DFT results

[PBEsol] Sr5N2Se2 (space group C2/m, monoclinic): cell volume V (18 atoms) = 460.6 Å³
[r²SCAN+U] double perovskite La2NiPtO6: cell volume V = 249.8 Å³, number of formula units Z = 2
[rVV10] Sb4S2SeTe3 (space group Cm, monoclinic): cell volume V = 601.9 Å³, number of formula units Z = 2
[r²SCAN] ZrTi2Nb3Ni9 (space group P1, triclinic): cell volume V = 200.4 Å³, number of formula units Z = 1
[PBEsol] Bi5GeS4 (space group I4/m): cell volume V (20 atoms) = 506.4 Å³
[PBE+D3] KBiSe2 (space group R-3m): cell volume V (hexagonal axes) = 358.0 Å³, number of formula units Z = 3
[PBE] TmScO3 (space group Pnma, orthorhombic): cell volume V (20 atoms) = 243.8 Å³
[BLYP] HgInGa4Se8 (space group P-42m, tetragonal) (remark: doubtful: it relaxed to a cell whose proportions differ from the given one's by over 8%): cell volume V (14 atoms) = 423.0 Å³
[r²SCAN] SrCaTi2O6 (space group Cmcm): cell volume V = 462.4 Å³, number of formula units Z = 4
[EAM (force field)] Fe4Pd4Ni (space group I4/mmm): cell volume V = 235.6 Å³, number of atoms in the cell = 18
[RPBE] CSn5 (space group P3m1, trigonal): cell volume V = 187.0 Å³, number of formula units Z = 1, volume per atom = 31.16 Å³
[BEEF-vdW] TiTaAlC (space group P63mc, hexagonal): cell volume V (8 atoms) = 113.2 Å³